CuAlSnS4 [Imma], (001) surface
functional: r²SCAN+rVV10
surface ionization potential (IP): 5.9 eV

Fm-3m BaS (100) with a P2/c InNbO₄ (010) overlayer
functional: r²SCAN+rVV10 with HSE06 band edges
valence band lineup (InNbO₄ measured from BaS): -2.30 eV
conduction band lineup (InNbO₄ measured from BaS): -0.494 eV

AsRhTe [No. 198], free holes
functional: r²SCAN with spin–orbit coupling
remark: The undoped crystal's own electrons and holes change the coefficient by 10 μV/K or more up to 10¹⁸ per cm³ at 600 K and up to 10¹⁹ at 900 K, and the second set's often at heavier doping and lower temperature too. Those values hang on the gap, and on giving electrons and holes the same relaxation time. r2SCAN usually makes a gap too narrow. HSE06 gives these bands a gap of 0.96 eV
maximum S²σ/τ at 300 K: 24 ×10¹⁰ W/(m K² s)
maximum S²σ/τ at 600 K: 62 ×10¹⁰ W/(m K² s)
maximum S²σ/τ at 900 K: 89 ×10¹⁰ W/(m K² s)

β-Ga₂O₃ [No. 12], (Be_Ga–Be_Ga) defect complex
functional: hybrid DFT (HSE06)
remark: the host may rearrange around Be_Ga–Be_Ga(+1)
donor level (1+/0) above Ev: 0.89 eV
donor ionization energy (1+/0): 3.29 eV

Ba₃CaO₆Pd [No. 167]
functional: DFT (r2SCAN)
stiffness coefficient c11: 167 GPa
stiffness coefficient c12: 73.3 GPa
stiffness coefficient c13: 58.6 GPa
stiffness coefficient c33: 206 GPa
stiffness coefficient c44: 50.8 GPa
stiffness coefficient c14: 2.7 GPa

Bi2(SO4)3 [P21/c]
functional: DFT (r2SCAN)
me* (DOS): 2.2 m_0
effective density of states in the conduction band at 300 K: 8.1e+19 per cm³
energy separation to the next conduction band: 0.01 eV
hole effective mass: 5.0 m_0
hole density-of-states effective mass: 4.6 m_0
effective density of states for holes at T = 300 K: 2.4e+20 per cm³

ISSb [No. 62]
functional: DFT (r2SCAN)
E_f: -0.4 eV/atom
measured: ISSb (phase not stated): formation enthalpy = -25.4 kcal/mol, or -0.367 eV/atom (vapour pressure measurement)

HfIr₅Ta₄ [No. 123]
functional: DFT (r2SCAN)
ε2 at 0.5 eV excluding the intraband (Drude) term: 32
ε2 at 0.75 eV excluding the intraband (Drude) term: 20
ε2 at 1 eV excluding the intraband (Drude) term: 7.3
ε2 at 1.25 eV excluding the intraband (Drude) term: 4.7
ε2 at 1.5 eV excluding the intraband (Drude) term: 6.0
ε2 at 2 eV excluding the intraband (Drude) term: 15

AgAu₂Mg₂Sc₂Zn [No. 115], Au_Zn⁰, 32-atom supercell
functional: DFT (r2SCAN)
DOS near EF (about ±0.4 eV): 0.500 states/eV per atom

As₂BaMnO₈ [No. 12], (100) facet, t_film = 12.1 Å
functional: DFT-PBEsol
remark: not the ground state
largest local magnetic moment (spin contribution): 2.396 Bohr magnetons

Ga₄Sb₂SnTe [No. 82], temperature: 300
functional: r²SCAN+rVV10
r2SCAN Boltzmann-transport lattice thermal conductivity κl along the best-conducting direction at 300 K: 13.18 W/(m K)
direction-averaged phonon thermal conductivity of the isotopically pure crystal at 300 K from the Boltzmann transport equation with r2SCAN: 13.17 W/(m K)
relative weight of four-phonon processes in the scattering of heat-conducting phonons at 300 K (r2SCAN Boltzmann transport): 12.0 %
phonon mean free path at 50% cumulative lattice thermal conductivity at 300 K (BTE, r2SCAN): 157.6 nm
r2SCAN-BTE κl ∥ a at 300 K: 13.18 W/(m K)
component of the lattice thermal conductivity tensor along b at 300 K (DFT-r2SCAN, BTE): 13.18 W/(m K)

low quartz (O₂Si), (B_Si–B_Si) defect complex
functional: hybrid DFT (HSE06)
spin magnetic moment in the -1 charge state: 1 Bohr magnetons
spin magnetic moment in the -2 charge state: 0 Bohr magnetons

NbO₁₀Ta₂V [No. 38], v_O⁰ (site 4 of 6), 28-atom simulation cell, with respect to the elemental phases
functional: DFT-PBEsol
defect formation energy: 5.1 eV

La₂O₇SbTl [No. 74]
functional: r²SCAN shifted to the HSE06 gap
index of refraction along a at a wavelength of 589 nm: 2.11
refractive index n along [010] at λ = 589 nm: 2.12
index of refraction along c at a wavelength of 589 nm: 2.11

C16H16N4O [P-1]
functional: r²SCAN+rVV10
atomic volume: 9 A^3/atom

AlLi₂MnO₄ [No. 31]
functional: rSCAN
largest local magnetic moment (spin contribution): 3.601 Bohr magnetons